Computed values

When hexagonal Mg₃Y₃PtPd₂ [P-62m] is calculated with HSE06, the calculated band gap is 0.0 eV.
We ran r2SCAN on the (20-1) surface of monoclinic OsGe₂ (osmium digermanide) [C2/m] and found that its work function is 4.9 eV.
We ran r2SCAN on Cu9Nb8O24 [C2/m] (remark: the magnetic order is undecided) and found that its largest atomic moment is 0.07 μB and its magnetisation is 0.02 T.
When γ′-Ni3Al [Pm-3m] is calculated with r2SCAN, the bulk modulus is 202 GPa. Experimentally, it has a bulk modulus of 170 GPa.
When orthorhombic TiCu₂ [Cmcm] is calculated with r2SCAN, the field gradient Vzz (Ti) is 1.92 ×10²¹ V/m², the field gradient's asymmetry (Ti) is 0.27, the quadrupole coupling size (Ti) is 11.4 MHz, the highest NQR line (Ti) is 2.43 MHz, the field gradient Vzz (Cu) is 1.51 ×10²¹ V/m² and the field gradient's asymmetry (Cu) is 0.21.
When orthorhombic Be₂Cd₂STe₃ [Pmm2] is calculated with HISS, the volume is 26 Å³/atom.
We ran r2SCAN on monoclinic Ba₆Ga₂O [P2₁/c] (remark: the magnetic order is undecided) and found that its largest atomic moment is 0.07 μB, its magnetisation is 0.04 T and its size of the spin polarisation at Fermi level is 4 %.
We ran r²SCAN+rVV10 on trigonal RbNaTcBr₆ [P-31c] and found that its energy above hull is 64 meV/atom, its cohesive energy is 3.10 eV/atom and its density is 3.65 g/cm³.
We ran r²SCAN+SOC on rhombohedral La₃RhO₆ [R-3] (remark: The undoped crystal's own electrons and holes change the coefficient by 10 μV/K or more up to 10¹⁸ per cm³ at 900 K, and the second set's often at heavier doping and lower temperature too. Those values hang on the gap, and on giving electrons and holes the same relaxation time. r2SCAN usually makes a gap too narrow. HSE06 gives these bands a gap of 3.23 eV; The holes are so heavy that they may hop rather than move in bands, which the calculation assumes) and found that its undoped Seebeck coefficient with scattering by density of states (900 K) is -630 μV/K.
When cubic MnFeCoGe [F-43m] is calculated with r2SCAN, the mean Bader charge (Mn) is 0.55 e, the mean Bader charge (Fe) is -0.15 e, the mean Bader charge (Co) is -0.25 e and the mean Bader charge (Ge) is -0.15 e.
We ran HSE12s on trigonal Co₃Pd₂Ge₃ [P3m1] and found that its calculated band gap is 0.0 eV.
We ran r2SCAN on rhombohedral MgZn₄SeTe₄ [R3m] (2 GPa) and found that its static dielectric constant is 10.
When Sr2YScS4 [P2/m] is calculated with r2SCAN, the interband ε2 (0.5 eV) is 3.1, the interband ε2 (0.75 eV) is 2.4, the interband ε2 (1 eV) is 7.7, the interband ε2 (1.25 eV) is 4.3, the interband ε2 (1.5 eV) is 2.8 and the interband ε2 (2 eV) is 1.6.
When n-type conduction in monoclinic Sn(NH₂)₂F₂ [C2/m] is calculated with HSE06+SOC, the highest power factor over relaxation time (300 K) is 2.8 ×10¹⁰ W/(m K² s), the highest power factor over relaxation time (600 K) is 7.9 ×10¹⁰ W/(m K² s) and the highest power factor over relaxation time (900 K) is 14 ×10¹⁰ W/(m K² s).
When hexagonal WCoP [P-62m] is calculated with SOGGA, the volume is 12 Å³/atom.
When hexagonal Sb₂Te [P-3m1] is calculated with r²SCAN+D4, the shear modulus is 25 GPa and the Young's modulus is 61 GPa.
We ran HSE06 on orthorhombic Sc₄P₃S [Cmmm] (+0.8% biaxial strain parallel to (100)) and found that its density of states within about 0.2 eV of the Fermi level is 0.181 states/eV per atom.
We ran r2SCAN on triclinic Gd₃NCl₆ [P-1] and found that its elastic constant (C11) is 80.2 GPa, its elastic constant (C12) is 24.8 GPa, its elastic constant (C13) is 19.7 GPa, its elastic constant (C22) is 71.8 GPa, its elastic constant (C23) is 15.2 GPa and its elastic constant (C33) is 53.9 GPa.
When tetragonal Cs₂KZrOBr₅ [I4mm] is calculated with G0W0+BSE, the binding energy of the lowest direct exciton is 1.557 eV and the refractive index at 589 nm with excitons is 1.689.
We ran r²SCAN+rVV10 on monoclinic Cu(NH₃)₅F₂·NH₃ [P2₁] and found that its elastic constant (C46) is -0.2 GPa.
We ran r²SCAN+SOC on electrons in BiMgO3 [R3] (remark: The undoped crystal's own electrons and holes change the coefficient by 10 μV/K or more up to 10¹⁸ per cm³ at 900 K, and the second set's often at heavier doping and lower temperature too. Those values hang on the gap, and on giving electrons and holes the same relaxation time. r2SCAN usually makes a gap too narrow. HSE06 gives these bands a gap of 1.97 eV) and found that its highest power factor over relaxation time (300 K) is 4.9 ×10¹⁰ W/(m K² s), its highest power factor over relaxation time (600 K) is 13 ×10¹⁰ W/(m K² s) and its highest power factor over relaxation time (900 K) is 20 ×10¹⁰ W/(m K² s).
We ran r²SCAN+rVV10 on BaYb2Se4 [Pnma] and found that its field gradient Vzz (Ba) is 2.65 ×10²¹ V/m², its field gradient's asymmetry (Ba) is 0.78, its quadrupole coupling size (Ba) is 15.1 MHz and its highest NQR line (Ba) is 8.28 MHz.
We ran r²SCAN+rVV10 on triclinic C₈H₁₈Cl₂N₂O₂Zn [P-1] and found that its energy above hull is 162 meV/atom, its cohesive energy is 4.11 eV/atom and its density is 1.72 g/cm³.
When rhombohedral VCo₂Pd [R-3m] is calculated with r2SCAN, the states at the Fermi level is 0.58 per eV per atom.